{"compound": "Sc2BeAl3", "space_group": "P6_3/mmc, no. 194", "method": "r²SCAN", "remark": "the magnetic order is undecided", "magnetic moment [μB/formula unit]": 0.59}
{"compound": "MnCo2Ga3", "space_group": "P4/mmm, no. 123", "method": "rSCAN", "remark": "other calculations of this phase find no net moment", "total spin moment [μB/formula unit]": 2.45}
{"compound": "RbK4BH4", "space_group": "P-4m2", "method": "PBEsol", "magnetic moment per formula unit [μB]": 0.00}
{"compound": "NbV4Ir5", "space_group": "P4/mmm, no. 123", "method": "r²SCAN", "total spin moment per formula unit [μB]": 0.00}
{"compound": "Mn2FeZn", "space_group": "I-4m2, no. 119", "method": "r²SCAN", "total spin moment per formula unit [μB]": 1.9}
{"compound": "Sc5Pb3", "space_group": "P6_3/mcm, no. 193", "method": "LAK", "magnetic moment [μB/formula unit]": 0.00}
{"compound": "CoB2SnO6", "space_group": "R-3", "method": "PBEsol", "total spin moment per formula unit [μB]": 3.0}
{"compound": "Cr3Te4", "space_group": "R-3m", "method": "r2SCAN+rVV10", "remark": "the magnetic order is undecided", "total magnetic moment per formula unit [Bohr magnetons]": 10.00}